First-principles data

Calculations on a-Si72C28 (at.%, density 2.301 g/cm³) with r²SCAN+rVV10 (remark: a learned potential made the glass) yield a hydrostatic pressure of -7.2 GPa.